formula; symmetry; theory; result
InCrTe4; No. 10; MACE-MPA-0 (machine-learned potential); cell volume V (Z = 1) 178.8 Å³
PbIr2S4; Fd-3m; DFT-r2SCAN; cell volume V (56 atoms) 1187 Å³
SrBa2NP; No. 123; DFT-r2SCAN; cell volume V (Z = 1) 147.0 Å³
Mn4Zr3Ge4; No. 71; DFT-r2SCAN; "cell volume V (22 atoms) 366.7 Å³; volume per atom 16.67 Å³"